According to r2SCAN shifted to the HSE06 gap, AgBa2O8P2 (C2/m) has a refractive index at 589 nm at 12° to the c axis of 1.67, a principal refractive index at 589 nm (27° from a) of 1.91 and an index of refraction along b at a wavelength of 589 nm of 2.89.
At the HSE06 hybrid DFT level, BaCsMnO4 (Pnma) shows a size of the largest magnetic moment inside any manganese atomic sphere of 1.56 μB.
According to HSE06 + SOC, BiCuS4Zr (Imma) has a ratio of a-axis electrical conductivity to relaxation time at 600 K without doping of 0.00084 ×10¹⁸ per Ω m s, a ratio of a-axis electrical conductivity to relaxation time at 900 K without doping of 0.031 ×10¹⁸ per Ω m s, a ratio of b-axis electrical conductivity to relaxation time at 600 K without doping of 0.00086 ×10¹⁸ per Ω m s, a ratio of b-axis electrical conductivity to relaxation time at 900 K without doping of 0.029 ×10¹⁸ per Ω m s, an intrinsic σ/τ along c at 600 K of 0.00082 ×10¹⁸ per Ω m s and an intrinsic σ/τ along c at 900 K of 0.026 ×10¹⁸ per Ω m s.
According to RPA+ on r2SCAN's orbitals, Ge vacancy hopping in rutile GeO2 (net charge -4) (remark: not checked against measurements) has a 1NN hop barrier (d = 2.87 Å) of 2.06 eV.
According to r2SCAN+rVV10, CsLiAs (C2/m) has a splitting of the top two valence bands of 0.37 eV.
According to HSE06 hybrid DFT, AgSe4SiSn (I-4) has a size of the largest magnetic moment inside any tin atomic sphere of 0.14 μB and a size of the largest magnetic moment inside any selenium atomic sphere of 0.10 μB.
At the r2SCAN shifted to the HSE06 gap level, GaIrLaO6 (P-31c) shows an ordinary index n_o at 589 nm (E ⊥ c) of 3.42 and a n (E ∥ c, λ = 589 nm) of 2.83.
According to r2SCAN meta-GGA, Cu2LaO2Te2Y (P4mm) has a stiffness matrix element C11 of 158 GPa, a stiffness matrix element C12 of 42.6 GPa, a stiffness matrix element C13 of 52.3 GPa, a stiffness matrix element C33 of 95.0 GPa, a stiffness matrix element C44 of -0.4 GPa and a stiffness matrix element C66 of 38.4 GPa.
According to r2SCAN+rVV10, amorphous Ta43Zr35La22 oxide (remark: a learned potential made the glass; this method failed its lab check; its conductivities tend to be low) has an AF thermal conductivity at 100 K of 0.408 W/m-K, an AF thermal conductivity at 150 K of 0.559 W/m-K, an AF thermal conductivity at 200 K of 0.669 W/m-K, an AF thermal conductivity at 250 K of 0.747 W/m-K, an AF thermal conductivity at 400 K of 0.873 W/m-K and an AF thermal conductivity at 500 K of 0.913 W/m-K.
According to HSE06 hybrid DFT, Cs2PtC18H18Cl6 (P-3m1) has a theoretical E_g (direct) of 1.75 eV and a theoretical E_g (with SOC) of 1.48 eV.
At the r2SCAN meta-GGA level, Ir4NiW5 (P4/mmm) shows a stiffness matrix element C11 of 697 GPa, a stiffness matrix element C12 of 112 GPa, a stiffness matrix element C13 of 227 GPa, a stiffness matrix element C33 of 551 GPa, a stiffness matrix element C44 of 222 GPa and a stiffness matrix element C66 of 93.0 GPa.
At the PET-OMAD-S (machine-learned potential) level, AsCdInS (R3m) (lattice parameters set to CdInPS values) shows a lowest optical-branch frequency at the BZ center (negative for an imaginary mode) of 31.82 cm⁻¹.
At the r2SCAN meta-GGA level, Mo substituting for Rh in Rh (Fm-3m) (1 in 27) shows an a of 3.805 Å, a mean distance between the dopant and its 12 nearest neighbours of 2.660 Å and a ΔV_atom/V_atom of 0.389 %.
At the r2SCAN meta-GGA level, B2C2Y (I4/mcm) (spin-orbit: if heavy) shows a minimum over directions of the phonon-limited resistivity ρ at 300 K (r2SCAN, with SOC correction if any) of 13.93 μΩ-cm, a r2SCAN electrical resistivity anisotropy ratio (max/min, including any SOC correction) of 1.22, a phonon-limited resistivity at 77 K from the Ziman formula (r2SCAN, including any spin-orbit correction) of 1.07 μΩ-cm, a d ln ρ_e-ph/dT at T = 300 K (r2SCAN, SOC-corrected where applicable) of 0.468 % per K, a Drude momentum relaxation time of electrons at 300 K in r2SCAN, with any spin-orbit coupling correction included of 10.6 fs and a bare plasma frequency from the r2SCAN functional, after any correction for spin-orbit effects of 5.59 eV.
At the r2SCAN meta-GGA level, Eu2FK5O13Si4 (P21/m) shows a magnetic moment per atom of 0.48 μB/atom.
According to r2SCAN+rVV10 shifted to the HSE06 gap, Br6Cs2LiRh (P-3m1) has a long-wavelength index of refraction of 1.96, a high-frequency dielectric constant of 3.83, a refractive index at a wavelength of 589 nm of 2.04, a birefringence Δn at long wavelengths of 0.012, a Δn at 589 nm of 0.019 and a V_d of 14.
According to r2SCAN meta-GGA, Na2O12P4Sr (P4/nbm) (evaluated at temperature T = 300 K) has an a-axis lattice thermal conductivity of a single 100 nm grain of 1.7 W/m-K, a lattice contribution to the thermal conductivity along b within one grain of size 100 nm of 1.7 W/m-K and an intragranular κ_lat along the c axis (grain size 100 nm) of 1.8 W/m-K.
At the r2SCAN meta-GGA level, Ge2N2Sr3 (P21/m) shows an unscreened free-carrier plasma energy ħω_p of 2.29 eV, a minimum unscreened plasma energy over polarizations of 0.50 eV, a lowest plasmon energy ħω_pl of 1.32 eV, an interband absorption onset energy of 1.71 eV, an above-plasmon transparency window width of 0.39 eV and a fraction of incident sunlight absorbed by an opaque specimen of 69 %.
According to r2SCAN meta-GGA, SrBiO2F (P21/m) has an average on-site IFC (Sr) of 119 N/m, an average on-site IFC (Bi) of 277 N/m, an average on-site IFC (O) of 161 N/m and an average on-site IFC (F) of 51 N/m.
At the DFT-LDA level, CaGe2In2 (P-3m1) shows an electronic DOS in a window of about ±0.2 eV centered on the Fermi energy of 0.153 states/eV per atom.
According to r2SCAN meta-GGA, MgRuSb (P4/nmm) has an ε_1 at 633 nm of 5.6 and an ε_2 at 633 nm of 13.
According to r2SCAN meta-GGA, Ge2Sr (I41/amd) has a hardening of the highest Raman-active phonon for 1% linear compression of 15.5 cm⁻¹.
According to r2SCAN shifted to the HSE06 gap, LaN3Np (Imma) has a theoretical onset energy in excess of the band gap E_g of 0.55 eV, a direct absorption edge (α = 10 μm⁻¹) of 2.47 eV, an α at 589 nm (direct transitions only) of 0.36 per μm and a photovoltaic efficiency limit of a 0.5 μm film from direct optical transitions of 14.4 %.
According to r2SCAN+rVV10, C3H15Cl3MnNO3P (P21) has a rate of change of the band gap with pressure of 60.0 meV/GPa, a theoretical bandgap volume deformation potential α_V of -1.24 eV, a theoretical direct band gap deformation potential ∂E_g,dir/∂ln V of -1.20 eV, a logarithmic volume derivative of the magnetic moment of 0.00 and a bulk modulus of 20.7 GPa.
According to r2SCAN+rVV10, SrPb2Se3 (Immm) has a ΔE_hull of 10 meV/atom, a crystal binding energy relative to isolated atoms of 3.94 eV per atom, a ρ of 6.93 g cm⁻³ and a heat of formation with spin-orbit effects included of -1.160 eV per atom.
According to r2SCAN meta-GGA, Sc3ON2 (Immm) has a shear elastic modulus of 157 GPa and a Young's modulus (Y) of 376 GPa.
According to r2SCAN+rVV10, InS (P63/mmc) has a highest principal lattice thermal conductivity (LTC) at 300 K from an r2SCAN phonon BTE calculation of 15.75 W/m-K.
According to r2SCAN meta-GGA, In5La2Ni4 (Fmmm) has a lightness in the CIE L*a*b* color space of 76, an a* of 3, a color parameter b* of -2 and a colour coordinate C* (CIELAB) of 3.
According to r2SCAN meta-GGA, GaPV6 (Pm-3) has a magnetic moment per atom of 0.12 μB/atom.
At the optB86b-vdW level, Ag2Hf (P6/mmm) shows an E_form of -0.03 eV per atom.
At the r2SCAN meta-GGA level, Ag15Mg4Sn (P4/mmm) shows a reflectance (λ = 450 nm) of 64 %, a reflectance (λ = 550 nm) of 76 %, a reflectance (λ = 633 nm) of 89 % and a reflectance (λ = 650 nm) of 89 %.
According to r2SCAN+rVV10, R-3m B13C2(01-12) on Pnma CaTiO3(010) has a minimum distance across the interface d_min of 1.44 Å and an interfacial dipole of 1.40 eV.